Calculated properties

rhombohedral GaInPAs (R3m, No. 160), ε_biax = -1.5% in the (0001) plane | CHGNet 0.3.0 (machine-learned potential) | min. optical phonon freq. at Γ (imag. as negative) 16.42 cm⁻¹
orthorhombic Sn4SiGe5 (Imm2, No. 44), ε_biax = -1% in the (010) plane | r2SCAN | min. optical phonon freq. at Γ (imag. as negative) 38.75 cm⁻¹
tetragonal strontium aluminum bismuth oxide (Sr2AlBiO6) (I4/m, No. 87) | PBEsol | min. optical phonon freq. at Γ (imag. as negative) -49.81 cm⁻¹
MoGeO2 (R-3m), -1% uniaxial strain along [11-20] | HSE12s | min. optical phonon freq. at Γ (imag. as negative) 85.61 cm⁻¹
Li2NaInI4 (P2/m) | PET-MAD-S 1.6 (machine-learned potential) | min. optical phonon freq. at Γ (imag. as negative) 37.58 cm⁻¹
tetragonal strontium silver lead sulfide (SrAg2PbS4) (I-42m, No. 121) | PET-MAD-S 1.6 (machine-learned potential) | min. optical phonon freq. at Γ (imag. as negative) 52.22 cm⁻¹
rhombohedral strontium bismuth indium oxide (SrBi2In2O7) (R32, No. 155) | PBEsol | min. optical phonon freq. at Γ (imag. as negative) -98.53 cm⁻¹ | mean clamped-ion dielectric constant 4.022 | polarization-averaged long-wavelength refractive index 2.006 | optical anisotropy Δn (ne − no) -0.168
orthorhombic indium copper hafnium selenide (InCuHfSe3) (Cmcm, No. 63) | r2SCAN | min. optical phonon freq. at Γ (imag. as negative) 24.56 cm⁻¹
AgMnO2 (C2/m), +2% biaxial strain in the (100) plane, other dimensions held | PBEsol (remark: not the ground state) | min. optical phonon freq. at Γ (imag. as negative) 83.01 cm⁻¹
trigonal magnesium mercury zinc telluride (MgHgZn2Te4) (P3m1, No. 156), ε_biax = -1% in the (0001) plane | PBE0 | min. optical phonon freq. at Γ (imag. as negative) 25.72 cm⁻¹
LaMgPd2Zn (I-4m2) | PBEsol | min. optical phonon freq. at Γ (imag. as negative) 86.27 cm⁻¹ | ρab (phonon-limited, 300 K) 17.14 μΩ cm | phonon contribution to the c-axis resistivity at room temperature 20.70 μΩ cm | electron-phonon interaction constant lambda 0.348 | conduction-electron mean free path at room temperature 8.224 nm
orthorhombic MoCu intermetallic (Pmma, No. 51) | r2SCAN | min. optical phonon freq. at Γ (imag. as negative) -85.21 cm⁻¹
rhombohedral Ta2W3 intermetallic (R-3m, No. 166) | PET-OMAD-S (machine-learned potential) | min. optical phonon freq. at Γ (imag. as negative) 142.2 cm⁻¹
tetragonal Ti3MnFe2 intermetallic (P4/mmm, No. 123) | PBEsol | min. optical phonon freq. at Γ (imag. as negative) 113.5 cm⁻¹
tetragonal magnesium lead mercury sulfide (MgPbHg2S4) (I-42m, No. 121) | HSE06 | min. optical phonon freq. at Γ (imag. as negative) 23.36 cm⁻¹
tetragonal Pd2PtSn intermetallic (P4/mmm, No. 123), biaxially strained by -4.5% in the (001) plane, cell otherwise fixed | PBEsol | min. optical phonon freq. at Γ (imag. as negative) 117.3 cm⁻¹
aluminium arsenide, ε_biax = +0.75% in the (001) plane | r2SCAN | min. optical phonon freq. at Γ (imag. as negative) 354.8 cm⁻¹ | mean κ_lat (T = 300 K) 101.3 W/mK | phonon thermal conductivity perpendicular to the c-axis at room temperature 102.1 W/mK | c-axis lattice thermal conductivity at room temperature 99.80 W/mK | orientation-averaged phonon thermal conductivity at room temperature for isotopically pure material 101.3 W/mK; vs lab value: unstrained AlAs (F-43m): thermal conductivity 84 W/(m K) (bulk, approximate value); unstrained AlAs (sphalerite, F-43m): thermal conductivity 84 W/(m K) (300 K); unstrained AlAs (zincblende, F-43m): thermal conductivity 0.91 W/(cm K), or 91 W/(m K) (300 K)
orthorhombic La2Cu2Zn intermetallic (Immm, No. 71) | PBEsol | min. optical phonon freq. at Γ (imag. as negative) 65.91 cm⁻¹
tetragonal cesium rubidium cadmium phosphide (CsRbCd2P2) (P4mm, No. 99), biaxially strained by +1.6% in the (001) plane, cell otherwise fixed | r2SCAN | min. optical phonon freq. at Γ (imag. as negative) 58.47 cm⁻¹
PdPt2Sb2 (R-3m) | r2SCAN | min. optical phonon freq. at Γ (imag. as negative) 67.89 cm⁻¹
cubic MgRhCuSn intermetallic (F-43m, No. 216) | PET-OMat-S (machine-learned potential) | min. optical phonon freq. at Γ (imag. as negative) 95.48 cm⁻¹
tetragonal LaAu2Cu2 intermetallic (I4/mmm, No. 139) | PBEsol | min. optical phonon freq. at Γ (imag. as negative) 47.33 cm⁻¹
SC16 gallium monoarsenide (Pa-3, No. 205) | r2SCAN | min. optical phonon freq. at Γ (imag. as negative) 71.41 cm⁻¹ | mean κ_lat (T = 300 K) 14.50 W/mK | orientation-averaged phonon thermal conductivity at room temperature for isotopically pure material 14.63 W/mK; vs lab value: GaAs (zincblende, F-43m): thermal conductivity 0.455 W/(cm K) (300 K)
rhombohedral Zn3Cd4S6Se (R3m, No. 160), at a pressure of 2 GPa | MACE-MPA-0 (machine-learned potential) | min. optical phonon freq. at Γ (imag. as negative) 21.41 cm⁻¹
orthorhombic zinc zirconium oxide (Zn2ZrO4) (Imma, No. 74) | PBEsol | min. optical phonon freq. at Γ (imag. as negative) 39.33 cm⁻¹ | mean clamped-ion dielectric constant 4.721 | polarization-averaged long-wavelength refractive index 2.173
triclinic C26H17F2NO4 (P-1, No. 2), at a pressure of 6 GPa | r2SCAN+D3(BJ) | min. optical phonon freq. at Γ (imag. as negative) 51.10 cm⁻¹
orthorhombic CdHg3S2Se2 (Cmm2, No. 35) | Stillinger-Weber (force field) | min. optical phonon freq. at Γ (imag. as negative) 69.36 cm⁻¹
cubic magnesium cadmium oxide (MgCd3O4) (P-43m, No. 215) | MACE-MPA-0 (machine-learned potential) | min. optical phonon freq. at Γ (imag. as negative) 77.59 cm⁻¹
Ta3Nb2Ag (P4/mmm) | SevenNet-l3i5 (machine-learned potential) (remark: doubtful: it relaxed to a cell whose proportions differ from the given one's by over 8%) | min. optical phonon freq. at Γ (imag. as negative) 66.07 cm⁻¹
In2Al5As7 (I-4m2) | PET-OMat-S+D3(BJ) (machine-learned potential) | min. optical phonon freq. at Γ (imag. as negative) 41.51 cm⁻¹ | mean κ_lat (T = 300 K) 16.75 W/mK | phonon thermal conductivity perpendicular to the c-axis at room temperature 21.01 W/mK | orientation-averaged phonon thermal conductivity at room temperature for isotopically pure material 16.76 W/mK
monoclinic strontium calcium telluride (SrCa5Te6) (C2/m, No. 12) | r2SCAN | min. optical phonon freq. at Γ (imag. as negative) 72.42 cm⁻¹
monoclinic HgCu2GeSTe2Se (Cm, No. 8), in the Cu2HgSiSTe2Se lattice | PBEsol | min. optical phonon freq. at Γ (imag. as negative) 27.11 cm⁻¹